First-principles data

formula & symmetry & theory & energy of formation [eV/atom] \\
\hline
BiMg$_2$AlO$_6$ (bismuth magnesium aluminum oxide) & R3 & r2SCAN & -2.3 \\